DFT results

- Ba4GeBi4 (space group P42/nmc, no. 137): r²SCAN+rVV10 unit cell volume (Z = 2) 742.7 Å³, volume per atom 41.26 Å³
- K2MgAs2O7 (space group P-421m, no. 113): r2SCAN meta-GGA cell volume V 390.7 Å³, number of formula units Z 2
- KGaMo2O8 (space group P-3m1): r2SCAN meta-GGA unit-cell volume (Z = 1) 194.3 Å³, volume per atom 16.19 Å³
- Y8ZnAl2 (space group C2/m, no. 12): SevenNet-l3i5 (machine-learned potential) (remark: doubtful: it relaxed to a cell whose proportions differ from the given one's by over 8%) unit cell volume 604.1 Å³, number of formula units Z 2, volume per atom 27.46 Å³
- ZrNb3C4 (space group P-3m1): r2SCAN meta-GGA conventional cell volume (Z = 1) 93.04 Å³
- moncheite (PtTe2): DFT (PBEsol) unit-cell volume 72.29 Å³, number of atoms in the cell 3, volume per atom 24.10 Å³
- WC-type MoC: PET-OMAD-S (machine-learned potential) volume of the unit cell 20.32 Å³, number of atoms in the cell 2
- WNiCoCu (space group F-43m, no. 216): r2SCAN meta-GGA (remark: doubtful) conventional cell volume (16 atoms) 194.5 Å³